We ran r²SCAN on rhombohedral Al2SnO(BO3)2 [R32, #155] and found that its electric field gradient (EFG) V_zz at aluminum nuclei is -3.04 ×10²¹ V/m², its EFG asymmetry (Al) is 0.00, its magnitude of e²qQ/h at the Al site is 10.8 MHz, its max. NQR freq. (Al) is 3.23 MHz, its electric field gradient (EFG) V_zz at tin nuclei is -4.93 ×10²¹ V/m² and its EFG asymmetry (Sn) is 0.00.
We ran r²SCAN on hexagonal V2RhC [P6_3/mmc, #194] and found that its electric field gradient (EFG) V_zz at vanadium nuclei is 0.16 ×10²¹ V/m², its EFG asymmetry (V) is 0.00, its magnitude of e²qQ/h at the V site is 0.201 MHz, its max. NQR freq. (V) is 0.043 MHz, its electric field gradient (EFG) V_zz at rhodium nuclei is -0.69 ×10²¹ V/m² and its EFG asymmetry (Rh) is 0.00.
We ran r²SCAN on Bi2AuO5 [P4/ncc] and found that its electric field gradient (EFG) V_zz at bismuth nuclei is -8.68 ×10²¹ V/m², its magnitude of e²qQ/h at the Bi site is 88.6 MHz and its max. NQR freq. (Bi) is 14.4 MHz.
When orthorhombic Ta2GaAl [Cmcm, #63] is calculated with r²SCAN, the electric field gradient (EFG) V_zz at tantalum nuclei is 15.6 ×10²¹ V/m², the EFG asymmetry (Ta) is 0.13, the magnitude of e²qQ/h at the Ta site is 1192 MHz, the max. NQR freq. (Ta) is 255 MHz, the electric field gradient (EFG) V_zz at gallium nuclei is 6.40 ×10²¹ V/m² and the EFG asymmetry (Ga) is 0.70.
We ran r²SCAN+U on cubic BaCu3Pd4O12 [Im-3, #204] and found that its electric field gradient (EFG) V_zz at barium nuclei is 0.00 ×10²¹ V/m², its electric field gradient (EFG) V_zz at copper nuclei is -9.40 ×10²¹ V/m², its EFG asymmetry (Cu) is 0.02, its magnitude of e²qQ/h at the Cu site is 50.0 MHz, its max. NQR freq. (Cu) is 25.0 MHz and its electric field gradient (EFG) V_zz at oxygen nuclei is -16.7 ×10²¹ V/m².
When LiCu(SO4)(OH) [P21/m] is calculated with r²SCAN+U, the electric field gradient (EFG) V_zz at lithium nuclei is -0.133 ×10²¹ V/m², the EFG asymmetry (Li) is 0.80, the magnitude of e²qQ/h at the Li site is 0.128 MHz, the max. NQR freq. (Li) is 0.071 MHz, the electric field gradient (EFG) V_zz at copper nuclei is -16.5 ×10²¹ V/m² and the EFG asymmetry (Cu) is 0.47.
We ran r²SCAN+U on TlNpWO6 [Cm] and found that its electric field gradient (EFG) V_zz at tungsten nuclei is -28.0 ×10²¹ V/m² and its EFG asymmetry (W) is 0.35.
When orthorhombic PuPt2GeH [Cmcm, #63] is calculated with r²SCAN, the electric field gradient (EFG) V_zz at germanium nuclei is -1.31 ×10²¹ V/m², the magnitude of e²qQ/h at the Ge site is 6.22 MHz, the max. NQR freq. (Ge) is 0.955 MHz, the electric field gradient (EFG) V_zz at hydrogen nuclei is 0.97 ×10²¹ V/m² and the EFG asymmetry (H) is 0.01.
We ran r²SCAN on Sr4AgAu3 [Pmm2] and found that its electric field gradient (EFG) V_zz at silver nuclei is 6.17 ×10²¹ V/m² and its EFG asymmetry (Ag) is 0.58.
We ran r²SCAN on tetragonal yttrium vanadate [P4/nbm, #125] and found that its electric field gradient (EFG) V_zz at yttrium nuclei is 5.77 ×10²¹ V/m², its EFG asymmetry (Y) is 0.00, its electric field gradient (EFG) V_zz at vanadium nuclei is -7.77 ×10²¹ V/m², its EFG asymmetry (V) is 0.00, its magnitude of e²qQ/h at the V site is 9.76 MHz and its max. NQR freq. (V) is 2.09 MHz.
We ran r²SCAN on orthorhombic Sr3In4Sn4 [Immm, #71] and found that its electric field gradient (EFG) V_zz at indium nuclei is -4.12 ×10²¹ V/m², its EFG asymmetry (In) is 0.26, its magnitude of e²qQ/h at the In site is 76.8 MHz and its max. NQR freq. (In) is 12.7 MHz.
We ran r²SCAN on Mn2Co4Zn2C [I4/mmm] and found that its electric field gradient (EFG) V_zz at manganese nuclei is -6.09 ×10²¹ V/m², its EFG asymmetry (Mn) is 0.00, its magnitude of e²qQ/h at the Mn site is 48.6 MHz, its max. NQR freq. (Mn) is 14.6 MHz, its electric field gradient (EFG) V_zz at cobalt nuclei is -4.94 ×10²¹ V/m² and its EFG asymmetry (Co) is 0.61.
We ran r²SCAN on triclinic MnAu8Al2 [P-1, #2] and found that its electric field gradient (EFG) V_zz at manganese nuclei is 5.22 ×10²¹ V/m², its EFG asymmetry (Mn) is 0.19, its magnitude of e²qQ/h at the Mn site is 41.6 MHz, its max. NQR freq. (Mn) is 12.4 MHz, its electric field gradient (EFG) V_zz at aluminum nuclei is -0.85 ×10²¹ V/m² and its EFG asymmetry (Al) is 0.77.
When PbNiMo2O8 [P-3m1] is calculated with r²SCAN+U, the electric field gradient (EFG) V_zz at molybdenum nuclei is 6.34 ×10²¹ V/m², the EFG asymmetry (Mo) is 0.00, the magnitude of e²qQ/h at the Mo site is 3.38 MHz and the max. NQR freq. (Mo) is 1.01 MHz.
We ran r²SCAN on rhombohedral Zr2PTe [R3m, #160] and found that its electric field gradient (EFG) V_zz at phosphorus nuclei is 0.22 ×10²¹ V/m², its EFG asymmetry (P) is 0.00, its electric field gradient (EFG) V_zz at tellurium nuclei is 6.89 ×10²¹ V/m² and its EFG asymmetry (Te) is 0.00.
When orthorhombic Au3Al [Immm, #71] is calculated with r²SCAN, the electric field gradient (EFG) V_zz at aluminum nuclei is 0.93 ×10²¹ V/m², the EFG asymmetry (Al) is 0.82, the magnitude of e²qQ/h at the Al site is 3.29 MHz and the max. NQR freq. (Al) is 0.894 MHz.
We ran r²SCAN on monoclinic CsRh5Se8 [C2/m, #12] and found that its electric field gradient (EFG) V_zz at cesium nuclei is 8.13 ×10²¹ V/m², its EFG asymmetry (Cs) is 0.93, its magnitude of e²qQ/h at the Cs site is 0.674 MHz and its max. NQR freq. (Cs) is 0.131 MHz.
We ran r²SCAN on LiH3F4 [R-3c] and found that its electric field gradient (EFG) V_zz at lithium nuclei is -0.031 ×10²¹ V/m², its EFG asymmetry (Li) is 0.00, its magnitude of e²qQ/h at the Li site is 0.030 MHz, its max. NQR freq. (Li) is 0.015 MHz, its electric field gradient (EFG) V_zz at hydrogen nuclei is 1.94 ×10²¹ V/m² and its EFG asymmetry (H) is 0.08.
When orthorhombic Ag5BiS4 [Pmmn, #59] is calculated with r²SCAN, the electric field gradient (EFG) V_zz at bismuth nuclei is -25.0 ×10²¹ V/m², the EFG asymmetry (Bi) is 0.73, the magnitude of e²qQ/h at the Bi site is 255 MHz and the max. NQR freq. (Bi) is 40.7 MHz.
We ran r²SCAN+rVV10 on monoclinic CmI2Cl [C2/m, #12] and found that its electric field gradient (EFG) V_zz at iodine nuclei is -14.1 ×10²¹ V/m², its EFG asymmetry (I) is 0.11, its magnitude of e²qQ/h at the I site is 234 MHz, its max. NQR freq. (I) is 70.0 MHz, its electric field gradient (EFG) V_zz at chlorine nuclei is -3.78 ×10²¹ V/m² and its EFG asymmetry (Cl) is 0.54.
We ran r²SCAN+rVV10 on monoclinic C2H7NS [Cc, #9] and found that its electric field gradient (EFG) V_zz at nitrogen nuclei is 2.51 ×10²¹ V/m², its EFG asymmetry (N) is 0.06, its magnitude of e²qQ/h at the N site is 1.24 MHz, its max. NQR freq. (N) is 0.948 MHz, its electric field gradient (EFG) V_zz at sulfur nuclei is 22.1 ×10²¹ V/m² and its EFG asymmetry (S) is 0.01.
When orthorhombic Cu5AuZnGa2 [Cmc2_1, #36] is calculated with r²SCAN, the electric field gradient (EFG) V_zz at zinc nuclei is -2.87 ×10²¹ V/m², the EFG asymmetry (Zn) is 0.38, the magnitude of e²qQ/h at the Zn site is 8.46 MHz and the max. NQR freq. (Zn) is 2.47 MHz.
When LaSbO [I4/mmm] is calculated with r²SCAN, the electric field gradient (EFG) V_zz at lanthanum nuclei is 7.66 ×10²¹ V/m², the EFG asymmetry (La) is 0.00, the magnitude of e²qQ/h at the La site is 38.2 MHz, the max. NQR freq. (La) is 8.18 MHz, the electric field gradient (EFG) V_zz at antimony nuclei is -42.0 ×10²¹ V/m² and the EFG asymmetry (Sb) is 0.17.
We ran r²SCAN+rVV10 on tetragonal AgInSnBr6 [P4_2nm, #102] and found that its electric field gradient (EFG) V_zz at silver nuclei is 1.24 ×10²¹ V/m², its EFG asymmetry (Ag) is 0.81, its electric field gradient (EFG) V_zz at indium nuclei is -1.19 ×10²¹ V/m², its EFG asymmetry (In) is 0.71, its magnitude of e²qQ/h at the In site is 22.3 MHz and its max. NQR freq. (In) is 3.55 MHz.